First-principles data

Cd₂Ge₂O₇Zn (P4̄2₁m)
functional: GGA-PBEsol
unit cell volume (24 atoms): 327.0 Å³

H4MgCdO4 (C2/m)
functional: vdW-DF-C09
unit cell volume: 173.5 Å³
number of formula units Z: 2

Co₉La₂Sc (R3̄m)
functional: r²SCAN
unit cell volume (hexagonal axes, 36 atoms): 540.0 Å³

CsKS₃Sn (C2/m)
functional: r²SCAN
unit cell volume (24 atoms): 807.8 Å³

BaO₈PbTc₂ (C2/m)
functional: r²SCAN
unit cell volume (Z = 2): 390.7 Å³

Al₅Cu₃ (P2/m)
functional: r2SCAN+SOC
unit cell volume: 111.9 Å³
number of atoms in the cell: 8
volume per atom: 13.99 Å³

Se₄SiV₂ (Pnma)
functional: r²SCAN
unit cell volume (28 atoms): 608.4 Å³

Ag₂Au₃Zn (Cmmm)
functional: MACE-MPA-0 (machine-learned potential)
unit cell volume: 418.5 Å³
number of atoms in the cell: 24

N₃Re₂Si (P3̄m1)
functional: r²SCAN
unit cell volume: 127.7 Å³
number of formula units Z: 2

AgCo₂Hf₈Mg (I4/mmm)
functional: r2SCAN+rVV10
unit cell volume: 463.0 Å³
number of atoms in the cell: 24

NiS₂ (P2₁/c)
functional: GGA-PBE
unit cell volume: 119.4 Å³
number of atoms in the cell: 6

InO₃Rb₃ (P2₁/c)
functional: r²SCAN
unit cell volume: 622.7 Å³
number of atoms in the cell: 28